crystal, symmetry, method, remark, enthalpy of mixing ΔH_mix from the Fm-3m end members CaS and CaO [meV/atom]
Ca4SO3, Pm-3m, DFT-LDA, doubtful: it includes the strain energy of another functional's geometry, 267.2